Calculated properties

formula  space group  case  theory  average DOS within approximately ±0.4 eV of the Fermi level [states/eV per atom]
VPd8  I4/mmm  Pt-for-Pd substitution (Pt(Pd)) (next to 10 Pd and 2 V), substitution level 1/24  DFT-r2SCAN  0.997